{"compound": "MgY2Ag", "space_group": "P4/mmm, No. 123", "method": "PET-OMat-S (machine-learned potential)", "formation energy [eV per atom]": -0.22}
{"compound": "Sr2SI2", "space_group": "P-3m1, No. 164", "method": "HSE06+D3(BJ)", "calculated bandgap [eV]": 3.86}